compound & space group & method & magnetic moment at the Cu site [μ_B] \\
\hline
Na4CuO3 & Cc & r2SCAN+U & 0.59 \\